{"formula": "Sr2RhIr", "sg": "Cm", "xc": "r2SCAN+rVV10", "crystallographic density Dx [g cm⁻³]": 5.98}
{"formula": "Sr3PbO4", "sg": "No. 221", "xc": "r²SCAN", "crystallographic density Dx [g cm⁻³]": 6.41, "energy relative to the most stable decomposition products [meV/atom]": 26, "E_coh per atom [eV/atom]": 4.95}